{"formula": "Ge3Mg2O8", "sg": "C2/m, no. 12", "xc": "r2SCAN meta-GGA", "elastic constant (C44) [GPa]": 110, "elastic constant (C55) [GPa]": 52.2, "elastic constant (C66) [GPa]": 40.4, "elastic constant (C15) [GPa]": 34.6, "elastic constant (C25) [GPa]": -17.9, "elastic constant (C35) [GPa]": -64.5}
{"formula": "titanium tin tantalum oxide Ti2SnTaO8", "sg": "Cmmm, no. 65", "xc": "r²SCAN+U", "elastic constant (C11) [GPa]": 495, "elastic constant (C12) [GPa]": 32.5, "elastic constant (C13) [GPa]": 156, "elastic constant (C22) [GPa]": 426, "elastic constant (C23) [GPa]": 170, "elastic constant (C33) [GPa]": 436}
{"formula": "Ti3VNi2", "sg": "Pmma", "xc": "r2SCAN meta-GGA", "elastic constant (C11) [GPa]": 210, "elastic constant (C12) [GPa]": 117, "elastic constant (C13) [GPa]": 114, "elastic constant (C22) [GPa]": 219, "elastic constant (C23) [GPa]": 104, "elastic constant (C33) [GPa]": 216}
{"formula": "potassium palladium telluride K2PdTe2", "sg": "Immm, no. 71", "xc": "r²SCAN+rVV10", "elastic constant (C11) [GPa]": 76.1, "elastic constant (C12) [GPa]": 21.1, "elastic constant (C13) [GPa]": 9.8, "elastic constant (C22) [GPa]": 43.3, "elastic constant (C23) [GPa]": 13.5, "elastic constant (C33) [GPa]": 43.2}